DFT results

[r²SCAN+rVV10] Y(SeH)Se (space group Pmn21, orthorhombic): average Y Bader charge = 1.98 e, average H Bader charge = -0.05 e, average Se Bader charge = -0.97 e
[DFT-r2SCAN] NbSnSb (space group Fddd, orthorhombic): average Nb Bader charge = 0.70 e, average Sn Bader charge = -0.25 e, average Sb Bader charge = -0.45 e
[r²SCAN+rVV10] LiCa2LaTe4 (space group P2/m, monoclinic): average Li Bader charge = 0.91 e, average Ca Bader charge = 1.47 e, average La Bader charge = 1.75 e, average Te Bader charge = -1.40 e
[DFT-r2SCAN] LaPd4Zn6 (space group P-6m2): average La Bader charge = 1.63 e, average Pd Bader charge = -0.80 e, average Zn Bader charge = 0.27 e